DFT results

r²SCAN run on BaYCuS3 (Cmcm, orthorhombic) finished: rms displacement along one axis (S, 0 K) = 5.1 pm, rms displacement along one axis (S, 300 K) = 9.1 pm, rms displacement along one axis (Cu, 0 K) = 5.2 pm, rms displacement along one axis (Cu, 300 K) = 11.7 pm, rms displacement along one axis (Y, 0 K) = 3.9 pm, rms displacement along one axis (Y, 300 K) = 8.5 pm
r²SCAN run on beta-Ga2Se3 (Cc, monoclinic) finished: rms displacement along one axis (Ga, 0 K) = 4.5 pm, rms displacement along one axis (Ga, 300 K) = 10.6 pm, rms displacement along one axis (Se, 0 K) = 4.5 pm, rms displacement along one axis (Se, 300 K) = 10.9 pm